Computed values

formula, symmetry, method, "smaller of the magnetic-ion shares of the valence and conduction band edge states in DMFT, taken as 0 when no gap exists or a wide band sets it [%]", electronic heat capacity coefficient by DMFT [mJ/(mol K²)]
TiAl3C3, P63/mmc, r²SCAN+DMFT at 600 K with a fixed double counting, 0.00, 3.78
TiVGaN, P-3m1, r²SCAN+DMFT at 600 K with a fixed double counting, 0.00, 5.36